Computed values

According to r2SCAN+rVV10, fluorite-structured CaF<sub>2</sub>(111) covered by Re(0001) (remark: this method failed a lab check: a work of adhesion's change between two substrates) has a work of separation W<sub>sep</sub> of 0.56 J/m², an interfacial work of adhesion (bounded above by 2γ of the metal) of 0.56 J/m² and a contact angle of 146 deg.

At the r2SCAN with HSE06 band edges level, indium on the gallium site in orthorhombic InGa<sub>2</sub>N<sub>3</sub> (space group Cmc2<sub>1</sub>) (at the chemical potentials of the host's decomposition phases) shows a midgap formation energy of 0.39 eV.

According to DFT-r2SCAN, a tetragonal Ti<sub>3</sub>TaO<sub>8</sub>(112) slab (space group P-4m2) has an E<sub>surf</sub> of 1.1 J/m².

At the mTASK level, tetragonal CuBiO<sub>4</sub> (space group I-4) shows an effective mass of electrons of 0.77 m_0.

At the r2SCAN+rVV10 level, monoclinic KSbP<sub>2</sub>Se<sub>6</sub> (space group P2<sub>1</sub>) shows an effective mass of electrons of 2.90 m_0.

According to r2SCAN with HSE06 band edges, Sb on Ge's site in Be2GeSiP4 (space group I-4) (in the growth that favours it most) has a midgap formation energy of 1.14 eV.

At the r2SCAN+rVV10 level, orthorhombic Sr<sub>2</sub>CdAs<sub>2</sub> (space group Cmc2<sub>1</sub>) (at a temperature of 600 K) shows a percentage ratio of third-order to harmonic forces under classical thermal sampling of 26, a four-phonon percentage of the total scattering rate of heat-carrying phonons of 9 and an off-diagonal contribution to lattice thermal conductivity in percent of 17.

According to DFT-r2SCAN, Mn2FeSi (space group I4/mmm) has an unscreened plasma frequency of 3.89 eV, an RMS Fermi velocity of 4.12 ×10⁵ m/s, a λ × ρ<sub>0</sub> of 14.2 ×10⁻¹⁶ Ω m², a smallest principal plasma frequency of 2.29 eV, a plasma frequency along the direction where it is highest of 4.48 eV and a figure of merit ρλ along the optimal transport axis of 10.9 ×10⁻¹⁶ Ω m².